FeCo7 (P4/mmm) was studied in MEAM (force field), where its unit cell volume equals 89.55 Å³ and its number of atoms in the cell equals 8.

ferruccite (NaBF4) (Cmcm) was studied in r²SCAN, where its volume of the unit cell equals 274.0 Å³ and its number of formula units Z equals 4.

Within GGA-PBEsol, K4IBrCl2F4 (#38) is found to have a unit cell volume (24 atoms) of 567.7 Å³.

Within r2SCAN+rVV10, P3N3Br10 (Cm) is found to have a unit-cell volume of 972.8 Å³ and a number of formula units Z of 2.

Ru7Cu (#123) was studied in PET-OMat-S (machine-learned potential), where its unit-cell volume (Z = 1) equals 111.6 Å³.

Within PET-OMat-S (machine-learned potential), Ag2ScTlS4 (#82) is found to have a unit cell volume of 406.6 Å³ and a number of formula units Z of 2.

Within LAK, ordered In0.75Al0.25N (#166) is found to have a unit cell volume (hexagonal axes) of 283.2 Å³, a number of atoms in the cell of 24 and a volume per atom of 11.80 Å³.

PdCuBe2 (#225) was studied in r²SCAN, where its volume of the unit cell equals 167.2 Å³ and its number of atoms in the cell equals 16.

Within SevenNet-l3i5 (machine-learned potential), TiPdSi4 (Amm2) is found to have a conventional cell volume of 175.0 Å³, a number of formula units Z of 2 and a volume per atom of 14.58 Å³.

Cd2GaF7 (#12) was studied in r²SCAN, where its conventional cell volume equals 249.0 Å³, its number of formula units Z equals 2 and its volume per atom equals 12.45 Å³.

silver(II) sulfate (#2) was studied in r2SCAN+D4, where its volume of the unit cell (Z = 2) equals 173.9 Å³ and its volume per atom equals 14.49 Å³.

Within SOGGA, NbNiCo4 (#216) is found to have a conventional cell volume (24 atoms) of 272.3 Å³.

KCaP (#187) was studied in HSEsol, where its cell volume V equals 100.7 Å³ and its number of formula units Z equals 1.

Within GGA-PBEsol, ordered In0.625Ga0.125Al0.25N (#8) is found to have a volume of the unit cell of 434.1 Å³, a number of atoms in the cell of 32 and a volume per atom of 13.57 Å³.

Nb2AuIn (#139) was studied in r²SCAN, where its cell volume V (Z = 2) equals 145.8 Å³ and its volume per atom equals 18.22 Å³.

Within SevenNet-l3i5 (machine-learned potential), Co2NiSn2S2 (#12) is found to have a conventional cell volume (14 atoms) of 224.6 Å³ and a volume per atom of 16.05 Å³.